formula	theory	remark	density of the insulating layer [g/cm^3]	gate dielectric optical permittivity ε_opt
amorphous Si0.8Nd0.2O1.9 on 4H-SiC	DFT-r2SCAN	a learned potential made the glass	3.205	2.497
amorphous Zr0.9Si0.1O2/monolayer MoS2 interface	DFT-r2SCAN	a learned potential made the glass; this method failed its lab check	4.915	4.237
amorphous La2Sr2O5/monolayer MoS2 interface	DFT-r2SCAN	a learned potential made the glass; this method failed its lab check	4.973	3.597
amorphous Zr0.6Hf0.4O2/Si interface	DFT-r2SCAN	a learned potential made the glass; this method failed its lab check	6.857	4.459